## Ba2SiO4 [Pnma, no. 62]
r²SCAN results
unit-cell volume: 523.6 Å³
number of formula units Z: 4